Calculated properties

[DFT-HSE06] Ni2AuAl (P4/mmm): lowest q = 0 optical phonon frequency ν_opt (minus sign if imaginary) = 124.7 cm-1
[DFT-PBEsol] SrLiCu2 (R-3m): lowest q = 0 optical phonon frequency ν_opt (minus sign if imaginary) = 76.30 cm-1, phonon-limited in-plane resistivity ρab at room temperature = 9.382 μΩ-cm, phonon resistivity ρph parallel to c at room temperature = 14.77 μΩ-cm, λe-ph = 0.191, electron MFP at room temperature = 16.99 nm
[PET-OMAD-S (machine-learned potential)] monoclinic In4N2PAs (Pm), under +6.75% shear between [010] and [001]: lowest q = 0 optical phonon frequency ν_opt (minus sign if imaginary) = 38.08 cm-1
[HSEsol] orthorhombic Zr2CaTeO8 (Cmmm), (001)-plane biaxial strain: -1.5%: lowest q = 0 optical phonon frequency ν_opt (minus sign if imaginary) = 77.10 cm-1
[DFT-r2SCAN] Ru2Ag (P-6m2): lowest q = 0 optical phonon frequency ν_opt (minus sign if imaginary) = 44.24 cm-1
[DFT-r2SCAN] Zn3SSe2 (P3m1): lowest q = 0 optical phonon frequency ν_opt (minus sign if imaginary) = 34.75 cm-1, directionally averaged lattice thermal conductivity κL at room temperature = 13.67 W m⁻¹ K⁻¹, κL (⊥ c, 300 K) = 15.06 W m⁻¹ K⁻¹, isotopically pure lattice thermal conductivity κ_pure at room temperature, averaged over x, y and z = 14.21 W m⁻¹ K⁻¹
[GFN1-xTB (tight binding)] SiBi4Te7 (P-3m1): lowest q = 0 optical phonon frequency ν_opt (minus sign if imaginary) = -190.8 cm-1
[DFT-r2SCAN] orthorhombic CoYLa (Immm), external pressure of 2 GPa: lowest q = 0 optical phonon frequency ν_opt (minus sign if imaginary) = 55.37 cm-1
[DFT (LDA)] NbIrSi (F-43m), on the lattice of NbIrGe: lowest q = 0 optical phonon frequency ν_opt (minus sign if imaginary) = 222.8 cm-1
[rVV10] trigonal PtZrS3Te (P3m1), constrained to the ZrHfS3Te lattice: lowest q = 0 optical phonon frequency ν_opt (minus sign if imaginary) = 13.44 cm-1
[optPBE-vdW] ZrSe5 (Cmcm), -2.4% uniaxial strain along [001], other dimensions held (remark: doubtful): lowest q = 0 optical phonon frequency ν_opt (minus sign if imaginary) = -38.72 cm-1
[PET-MAD-S 1.6 (machine-learned potential)] cubic YMg3 (Pm-3m): lowest q = 0 optical phonon frequency ν_opt (minus sign if imaginary) = 153.4 cm-1
[HISS+SOC] tetragonal La2SrS2F4 (I4/mmm): lowest q = 0 optical phonon frequency ν_opt (minus sign if imaginary) = 75.27 cm-1
[DFT-PBEsol] Si5C3 (R3m), +2% uniaxial strain along [0001], other dimensions held: lowest q = 0 optical phonon frequency ν_opt (minus sign if imaginary) = 85.40 cm-1
[DFT-PBEsol] monoclinic MoMgS4 (P2/c): lowest q = 0 optical phonon frequency ν_opt (minus sign if imaginary) = 42.75 cm-1
[DFT-r2SCAN] monoclinic Al3InAsSb3 (Cm), (001)-plane biaxial strain: +3%: lowest q = 0 optical phonon frequency ν_opt (minus sign if imaginary) = 46.39 cm-1
[DFT-PBEsol] orthorhombic Mg3Sr2O5 (Immm), +1.6% [001] uniaxial strain: lowest q = 0 optical phonon frequency ν_opt (minus sign if imaginary) = -99.57 cm-1, ε∞ (isotropic average) = 3.821, long-wavelength refractive index n∞ averaged over polarisation directions = 1.955
[EAM (force field)] hexagonal Al2Cu3W (P6_3/mmc) (remark: doubtful: it relaxed to a cell whose proportions differ from the given one's by over 8%): lowest q = 0 optical phonon frequency ν_opt (minus sign if imaginary) = -62.31 cm-1
[SevenNet-0 (machine-learned potential)] trigonal Ni2LaCaAs2 (P-3m1): lowest q = 0 optical phonon frequency ν_opt (minus sign if imaginary) = 71.24 cm-1
[DFT-PBEsol] YNbO4 (P2/c): lowest q = 0 optical phonon frequency ν_opt (minus sign if imaginary) = 143.5 cm-1, ε∞ (isotropic average) = 4.987, directionally averaged lattice thermal conductivity κL at room temperature = 6.806 W m⁻¹ K⁻¹, isotopically pure lattice thermal conductivity κ_pure at room temperature, averaged over x, y and z = 6.808 W m⁻¹ K⁻¹, long-wavelength refractive index n∞ averaged over polarisation directions = 2.233
[PET-OMat-S (machine-learned potential)] tetragonal Al2PtTi (P4/mmm): lowest q = 0 optical phonon frequency ν_opt (minus sign if imaginary) = 117.6 cm-1
[DFT-r2SCAN] rhombohedral SnCdPb2Se4 (R3m), -0.8% [0001] uniaxial strain: lowest q = 0 optical phonon frequency ν_opt (minus sign if imaginary) = 34.30 cm-1
[DFT-PBEsol] orthorhombic Ti5Ru6W (Cmmm): lowest q = 0 optical phonon frequency ν_opt (minus sign if imaginary) = 121.9 cm-1
[DFT-PBEsol] monoclinic Ge2BiSbSe5 (Cm): lowest q = 0 optical phonon frequency ν_opt (minus sign if imaginary) = -45.06 cm-1